DFT results

1. Zr3Al3C5 in P63/mmc: r²SCAN+rVV10 rigidity modulus 167 GPa, Young's modulus 396 GPa [lab value: shear modulus 157 GPa (ceramic), Young's modulus 374 GPa (ceramic)]